DFT results

* NaBr(100) deposited on ZnGa2O4(100): r2SCAN+rVV10 shortest distance across 2.18 Å
* Mo5Si3(110) deposited on BaMg2Sb2(0001): r2SCAN+rVV10 shortest distance across 2.63 Å, interface dipole 1.08 eV
* trigonal SiO2(10-10) deposited on InGaN2(010) [wurtzite (10-10)]: r2SCAN+rVV10 shortest distance across 1.77 Å
* P4/mbm Nb3Si2(110) on Cmc21 Al4CO4(110): r2SCAN+rVV10 shortest distance across 1.72 Å, interface dipole 0.17 eV
* fcc Co(110) deposited on Rb2TeCl6(100), lattice match 3: r2SCAN+rVV10 shortest distance across 2.29 Å, interface dipole 0.762 eV
* Al(111) deposited on TaAs(001), lattice match 2: r2SCAN+rVV10 shortest distance across 2.67 Å
* Pnma Sr2Ge(001) on P41212 SiO2(101): r2SCAN+rVV10 shortest distance across 2.40 Å, interface dipole -3.06 eV
* MgAg(111) deposited on cubic ZrO2(111): r2SCAN+rVV10 shortest distance across 1.99 Å, interface dipole 0.30 eV
* Fe3Al2Si4(010) deposited on cubic CdS(110): r2SCAN+rVV10 shortest distance across 2.26 Å, interface dipole -0.43 eV
* Al(110) deposited on SiC2N4(110): r2SCAN+rVV10 shortest distance across 1.96 Å, interface dipole 0.00 eV
* Au(100) deposited on CaO(100), lattice match 2: r2SCAN+rVV10 shortest distance across 2.28 Å, interface dipole 2.06 eV
* Pm-3m TbHg(110) on C2/m BaBiO3(111): r2SCAN+rVV10 shortest distance across 2.12 Å, interface dipole -0.500 eV
* Ir(110) deposited on Sc2S3(001): r2SCAN+rVV10 shortest distance across 2.37 Å, interface dipole 0.938 eV
* MoP(10-11) deposited on KBiS2(10-14): r2SCAN+rVV10 shortest distance across 2.40 Å
* PtSe2(0001) deposited on tetragonal PbTiO3(100): r2SCAN+rVV10 shortest distance across 2.96 Å, interface dipole -0.13 eV
* SiC2N4(110) deposited on RbHgF3(110): r2SCAN+rVV10 shortest distance across 1.60 Å
* ZrSi2(001) deposited on Gd2O3(110): r2SCAN+rVV10 shortest distance across 1.78 Å, interface dipole 2.61 eV
* Ni3P(110) deposited on Bi2Te2Se(0001): r2SCAN+rVV10 shortest distance across 2.53 Å
* AuSn4(001) deposited on LaBO3(011): r2SCAN+rVV10 shortest distance across 2.17 Å, interface dipole 1.18 eV
* ThTe(111) deposited on Li2O(111): r2SCAN+rVV10 shortest distance across 2.27 Å, interface dipole 2.56 eV
* TiSi(001) deposited on monoclinic HfO2(10-1): r2SCAN+rVV10 shortest distance across 1.73 Å, interface dipole 0.70 eV
* Ti2AlN(0001) deposited on ScAl3C3(0001): r2SCAN+rVV10 shortest distance across 2.85 Å, interface dipole 2.54 eV
* Rh2P(111) deposited on CaIn2P2(0001): r2SCAN+rVV10 shortest distance across 2.60 Å, interface dipole 0.69 eV
* MoP(0001) deposited on AlN(11-20), lattice match 2: r2SCAN+rVV10 shortest distance across 2.23 Å, interface dipole 0.468 eV
* Pnma IrGe(001) on P4/nmm BiOBr(001): r2SCAN+rVV10 shortest distance across 3.11 Å
* Ni(111) deposited on KTbS2(0001): r2SCAN+rVV10 shortest distance across 3.24 Å, interface dipole 3.05 eV
* MnAl(001) deposited on Co2FeSi(100): r2SCAN+rVV10 shortest distance across 2.54 Å
* P21212 Pd7Se4(100) on I-42m Ag2ZnSnS4(103): r2SCAN+rVV10 shortest distance across 2.39 Å
* Pm-3m ZrRu(110) on Pm-3m CsHgF3(110): r2SCAN+rVV10 shortest distance across 2.04 Å, interface dipole -0.83 eV
* Immm V3B4(110) on P42/mnm ZnSb2O6(100): r2SCAN+rVV10 shortest distance across 1.40 Å, interface dipole -1.39 eV
* P63/mmc Ru(0001) on R-3c LaAlO3(0001): r2SCAN+rVV10 shortest distance across 2.12 Å, interface dipole 1.69 eV
* TaSi2(0001) deposited on MgPSe3(0001): r2SCAN+rVV10 shortest distance across 2.43 Å, interface dipole -0.18 eV